Computed values

[r²SCAN] monoclinic Ag2Ga5 (space group C2/m): Im ε_inter at ħω = 3 eV = 12, Im ε_inter at ħω = 5 eV = 2.8
[r²SCAN] monoclinic Zr3Pd2Al4 (space group C2/m): DOS at the Fermi level = 0.67 per eV per atom
[HSE06] tetragonal Ca3HfSnO7 (space group I4mm): calculated bandgap energy = 4.72 eV
[r2SCAN+rVV10 with HSE06 band edges] chalcopyrite CuInTe2 (110) grown on cubic PbS (110): VBO (CuInTe2 − PbS) = 0.162 eV, CBO (CuInTe2 − PbS) = 0.549 eV
[MACE-MPA-0 (machine-learned potential)] trigonal ScRu3Sn2 (space group P-3m1): Hill shear modulus = 87.31 GPa, aggregate Young's modulus Y (VRH) = 225.8 GPa, stiffness matrix element C11 = 299.0 GPa, stiffness matrix element C12 = 123.5 GPa, stiffness matrix element C13 = 124.5 GPa, stiffness matrix element C33 = 295.3 GPa
[r2SCAN+rVV10] orthorhombic HfNF (space group Pmmn): E_hull = 85 meV per atom, cohesive energy (E_coh) = 6.94 eV atom⁻¹, D_calc = 9.09 g/cm^3, heat of formation with spin-orbit effects included = -2.808 eV atom⁻¹
[r²SCAN] Ti4CoBi2 (space group I4/mcm): average QTAIM atomic volume of Ti = 12.3 Å3, average QTAIM atomic volume of Co = 17.4 Å3, average QTAIM atomic volume of Bi = 34.1 Å3
[r2SCAN+rVV10] monoclinic ordered GeTe0.5Se0.5 (space group Pm), at 300 K: 100 × F_cubic/F_harmonic at classical thermal displacements = 23, percentage of the inverse lifetime of heat-carrying phonons due to four-phonon collisions = 9, percent of lattice heat conduction due to interband phonon tunneling = 4
[r²SCAN] hexagonal CeCo3B2 (space group P6/mmm), (10-11) slab, B termination above CeCo2: work function Φ = 3.24 eV
[r²SCAN] V4Rh5Pt4 (space group I4/m): shortest V–Pt bond length = 2.62 angstrom, shortest V–Rh bond length = 2.62 angstrom
[r2SCAN with HSE06 band edges] IrGe contact on AlGaN2 (000-1) (remark: this method failed its lab check): barrier height Φ_Bn = 2.11 eV, barrier height Φ_Bp = 2.08 eV
[r2SCAN and r2SCAN+rVV10] monoclinic POF (space group P21): n for E ∥ (θ = 86° from z, φ = 0° from x) = 1.506, n for E ∥ (θ = 4° from z, φ = 180° from x) = 1.661, refractive index n_b (E ∥ b) = 1.743
[r²SCAN] tetragonal Sr2Rh4GeSb3 (space group P-4m2): DOS at E_F with SOC = 0.62 per eV per atom
[the study of a defect (r2SCAN, against HSE06's band edges)] ZnIn2SnSb4 (space group I-42m), interstitial H: defect formation energy at mid-gap under the most favorable growth conditions = 1.46 eV
[MEAM (force field)] hexagonal Fe (space group P6/mmm), (10-10) slab, 7.8 Å film: surface formation energy = 2.04 J/m² [expt.: Fe (phase not stated): mean surface energy = 2.1 J/m² (generally measured just below melting point)]
[r2SCAN+U] tetragonal BiFe(AsO4)2 (space group I-4m2): maximum spin moment within an atomic sphere = 4.19 μB
[r2SCAN with spin–orbit coupling] AgHg2AlSe4 (space group I-42m), electrons (remark: The undoped crystal's own electrons and holes change the coefficient by 10 μV/K or more up to 10¹⁸ per cm³ at 600 K and up to 10¹⁸ at 900 K, and the second set's often at heavier doping and lower temperature too. Those values hang on the gap, and on giving electrons and holes the same relaxation time. r2SCAN usually makes a gap too narrow. HSE06 gives these bands a gap of 0.93 eV): peak relaxation-time-normalized power factor at 300 K = 0.94 ×10¹⁰ W/(m K² s), peak relaxation-time-normalized power factor at 600 K = 2.6 ×10¹⁰ W/(m K² s), peak relaxation-time-normalized power factor at 900 K = 5.0 ×10¹⁰ W/(m K² s)
[r²SCAN] cubic NaBaNdWO6 (space group F-43m), (110) slab: surface formation energy = 1.10 J/m²
[r²SCAN] cubic Fr2AgPbF6 (space group Fm-3m): shortest Ag–F bond length = 2.32 angstrom, shortest Pb–F bond length = 2.32 angstrom, shortest Fr–F bond length = 3.28 angstrom
[r2SCAN+rVV10] C9H14Br4 (space group P-1): electron DOS mass m_de = 3.6 m_0, effective density of states in the conduction band at 300 K = 1.7e+20 cm^-3, spacing of the two lowest CBs = 0.06 eV, hole effective mass = 9.2 m_0, density of states effective mass of holes = 8.5 m_0, hole effective density of states (Nv) at 300 K = 6.3e+20 cm^-3
[r²SCAN] RbCdZrF7 (space group Cmcm): E_hull = 2 meV per atom, cohesive energy (E_coh) = 4.80 eV atom⁻¹, D_calc = 4.35 g/cm^3
[r²SCAN] orthorhombic Sc11Pt4Al9 (space group Cmmm): DOS at the Fermi level = 0.43 per eV per atom
[MACE-MPA-0 (machine-learned potential)] Hf2PdSb3 (space group P-4m2) (remark: without LO-TO splitting): highest-frequency Γ mode without LO–TO splitting = 152 cm⁻¹
[r²SCAN] orthorhombic V4WRu3 (space group Pmmm) (remark: metallic, and in good metals electrons carry most of the heat): B/G ratio = 2.35, longitudinal speed of sound = 6.24 km s⁻¹, transverse speed of sound = 3.25 km s⁻¹, average speed of sound = 3.64 km s⁻¹, Debye temperature = 454 K, minimum lattice contribution to the thermal conductivity = 1.2 W/m-K